{"compound": "Co8Ir", "space_group": "I4/mmm", "method": "r²SCAN", "site moments (Ir) [μB]": 0.83}
{"compound": "BiRhSbO₆", "space_group": "P-31c", "method": "r²SCAN", "site moments (Rh) [μB]": 0.43, "site moments (O) [μB]": 0.07}
{"compound": "Ag2BiCl6", "space_group": "P42/mnm", "method": "r²SCAN+rVV10", "site moments (Ag) [μB]": 0.22}
{"compound": "Cr₂CoB₂", "space_group": "Cmmm", "method": "r²SCAN", "site moments (Cr) [μB]": 1.37, "site moments (Co) [μB]": 1.80, "site moments (B) [μB]": -0.09}